Formula, Symmetry, Functional, Result
TiZn3, "Fm-3m, No. 225", DFT-r2SCAN, unit-cell volume 230.1 Å³; number of formula units Z 4
RuAl7, "Fmmm, No. 69", r²SCAN+SOC, unit-cell volume (32 atoms) 478.7 Å³; volume per atom 14.96 Å³
Hf3TiS8, P2/m, PET-OMat-S+D3(BJ) (machine-learned potential), unit-cell volume 249.0 Å³; number of formula units Z 1
InGa7Te3Se5, P3m1, HSE06+D3, unit-cell volume 443.8 Å³; number of formula units Z 1
D023 HfAl3, I4/mmm, DFT-HSE06, unit-cell volume (Z = 4) 270.6 Å³
Ta3VRh4, "I4/mmm, No. 139", PET-OMat-S (machine-learned potential), unit-cell volume 246.9 Å³; number of atoms in the cell 16
BaZnGe, "Cmcm, No. 63", DFT-HSE06, unit-cell volume 335.8 Å³; number of formula units Z 4; volume per atom 27.98 Å³
Ga2Zr7N7, "P4/nmm, No. 129", DFT (LDA), unit-cell volume (32 atoms) 402.2 Å³
GaAl2N3, "Cm, No. 8", PET-MAD-S 1.6 (machine-learned potential), unit-cell volume (Z = 4) 257.7 Å³
TaW3, P4/nmm, DFT-r2SCAN, unit-cell volume (Z = 2) 130.7 Å³
BaPb3O, "P4/nmm, No. 129", DFT-r2SCAN, unit-cell volume (Z = 2) 273.4 Å³; volume per atom 27.34 Å³
Zn4AsI5, "I4/mmm, No. 139", PBE+D3(BJ), unit-cell volume (Z = 2) 600.5 Å³; volume per atom 30.03 Å³